DFT results

r2SCAN shifted to the HSE06 gap gives Ruddlesden–Popper Li2SrNb2O7 (Cmcm) a long-wavelength refractive index of 2.11, an ion-clamped dielectric constant of 4.46, a real refractive index (589 nm) of 2.18, an optical anisotropy Δn in the long-wavelength limit of 0.030, a Δn at 589 nm of 0.020 and an Abbe number (νd) of 22.
DFT (r2SCAN) predicts that Pd12SnSb3 (P4/mmm) has a plasma frequency of 3.75 eV, a root-mean-square Fermi velocity of 3.71 ×10⁵ m/s, an electrical resistivity times electron MFP of 14.4 ×10⁻¹⁶ Ω m², a lowest free-carrier plasma energy of 3.29 eV, a Drude plasma energy (maximum over directions) of 3.96 eV and a product of bulk resistivity and mean free path (ρ0λ) along the optimal axis of 12.6 ×10⁻¹⁶ Ω m².